monoclinic GaN$_{3}$ [C2/c, monoclinic] by r2SCAN with independent particles and HSE06's gap, at long wavelengths → independent-particle birefringence Δn in the long-wavelength limit 0.755, independent-particle refractive index in the long-wavelength limit 2.28